First-principles data

r²SCAN predicts that PtNiCoSi6 in No. 44 has a formation energy of -0.42 eV per atom.

r²SCAN predicts that Y6C2AsSe3 in No. 12 has a formation energy of -1.59 eV per atom.

r²SCAN predicts that K2NiF4-type Ca2SiO4 in I4/mmm has a formation energy of -3.17 eV per atom. When Ca2SiO4 (phase not stated) is measured, the formation enthalpy is -538.5 kcal/mol (298 K).

r2SCAN+rVV10 predicts that Cs2CeCl8 in C2/m has a formation energy of -1.98 eV per atom.

r²SCAN predicts that BaSbP2O8 in No. 147 has a formation energy of -2.37 eV per atom.

GAM gives AlGa2B2P5 in No. 160 (R3m ordering, 36% unlike pairs) (remark: doubtful: it includes the strain energy of another functional's geometry) a formation energy of 0.02 eV per atom.

SCAN gives TiRh3 in Pm-3m a formation energy of -0.72 eV per atom.

r²SCAN gives Be3Pt2Ni in No. 164 a formation energy of -0.68 eV per atom.

r²SCAN gives SrRuO3 (SRO) in No. 63 a formation energy of -2.02 eV per atom.

r²SCAN predicts that V5Sc3N in No. 123 has a formation energy of -0.41 eV per atom.

TM predicts that Co3Fe2Mn in No. 123 (remark: doubtful: it includes the strain energy of another functional's geometry) has a formation energy of -0.12 eV per atom.

SevenNet-l3i5 (machine-learned potential) predicts that Ni3PdZr3P4 in No. 6 has a formation energy of -1.03 eV per atom.

HSE gives AlPt5Ge in No. 123 a formation energy of -0.73 eV per atom.

DFT-LDA predicts that LiNaSe in No. 129 has a formation energy of -1.20 eV per atom.

r²SCAN predicts that Pd7AsP2 in No. 139 has a formation energy of -0.40 eV per atom.

r²SCAN predicts that Sn2Ni3Sb in No. 63 has a formation energy of -0.26 eV per atom.

r²SCAN predicts that Co4Mn9Po3 in No. 65 has a formation energy of -0.15 eV per atom.

HSE gives Mg2Ca2As2O in No. 139 a formation energy of -1.64 eV per atom.

r²SCAN gives ZnGeF4 in No. 14 a formation energy of -2.38 eV per atom.

r²SCAN predicts that tetragonal Ni2BaAs2 has a formation energy of -0.75 eV per atom.

r²SCAN predicts that Ni16MgY2 in No. 160 has a formation energy of -0.19 eV per atom.

r²SCAN gives AuO2 (gold dioxide) in No. 14 a formation energy of 0.13 eV per atom.

r²SCAN predicts that MgSc2S4 in Pnma has a formation energy of -2.00 eV per atom.

r²SCAN gives Ti2ZrCaO7 in No. 2 a formation energy of -3.51 eV per atom. In the lab, Ti2ZrCaO7 (zirconolite, C2/c) shows a formation enthalpy of -3713.8 kJ/mol (298.15 K, oxide melt solution calorimetry).